r²SCAN run on orthorhombic NiBaO₂ in Cmcm finished: hole Fröhlich mass = 2.2 m_0, electron Fröhlich mass = 1.6 m_0
r²SCAN run on chalcopyrite MgSiAs₂ finished: hole Fröhlich mass = 0.34 m_0, electron Fröhlich mass = 0.35 m_0
r²SCAN run on orthorhombic MgSO₄ in Cmcm finished: hole Fröhlich mass = 2.3 m_0, electron Fröhlich mass = 0.50 m_0
r²SCAN run on orthorhombic CdSO₄ in Cmcm finished: hole Fröhlich mass = 1.7 m_0, electron Fröhlich mass = 0.44 m_0
r²SCAN run on spinel ZnGa2O4 in Fd-3m finished: hole Fröhlich mass = 2.4 m_0, electron Fröhlich mass = 0.27 m_0